Lu3HfTe4 in Pm-3m | r2SCAN+rVV10 | unit-cell volume: 210.3 Å³ | number of formula units Z: 1
BTe in Fmm2 | LDA | unit-cell volume (Z = 8): 322.0 Å³
CsCdNpTe3 in Cmcm | r2SCAN+rVV10 | unit-cell volume (Z = 4): 917.0 Å³ | volume per atom: 38.21 Å³
WPtRu in P4/nmm | r2SCAN | unit-cell volume: 89.34 Å³ | number of atoms in the cell: 6
Ti2InSnC in P3m1 | r2SCAN | unit-cell volume: 85.45 Å³ | number of formula units Z: 1
germyl chloride in Cmc2_1 | r2SCAN+D3(BJ) | unit-cell volume: 317.3 Å³ | number of atoms in the cell: 20
chromium sulfide chloride in P3m1 | rVV10 | unit-cell volume (Z = 1): 59.51 Å³
L11 NiCu in R-3m | PBEsol | unit-cell volume (hexagonal axes): 64.62 Å³ | number of formula units Z: 3
K2MgBr4 in I4/mmm | r2SCAN | unit-cell volume (14 atoms): 455.0 Å³
lithium gallium oxide in P4/mmm | rSCAN | unit-cell volume: 33.11 Å³ | number of formula units Z: 1
Nb4CN3 in Pm-3m | r2SCAN | unit-cell volume: 86.88 Å³ | number of atoms in the cell: 8 | volume per atom: 10.86 Å³
Hf2SnTe3H6 in Cm | r2SCAN | unit-cell volume (24 atoms): 357.0 Å³